Computed values

Calculations on LaYPd₄ [F4̄3m] with DFT-r2SCAN yield an unscreened Drude plasma energy of 2.96 eV, a lowest plasmon energy of 9.93 eV, a −Re(ε)/Im(ε) at a wavelength of 633 nm of 0.27, a solar absorptivity of the opaque material of 40 %, a fraction of daylight transmitted by a 10-nm-thick film of 25 % and an avg. Im ε_inter for λ from 800 to 2500 nm of 46.
Calculations on La₂In₂BiSb₃ [Pm] (spin-orbit: if heavy) with Ziman's formula (on r2SCAN's electron-phonon coupling, with PBEsol's spin-orbit correction) yield a d ln ρ_e-ph/dT at T = 300 K (r2SCAN, SOC-corrected where applicable) of 0.343 % per K.
With DFT-r2SCAN, we obtain for Sc₄AlSnN₂ [P6̄m2] a ΔH_f of -1.32 eV per atom.
With DFT-PBEsol, we obtain for TiGe₂ [I4/mmm] (cell parameters taken from WGe₂) a lowest optical-branch frequency at the BZ center (negative for an imaginary mode) of 156.3 cm⁻¹.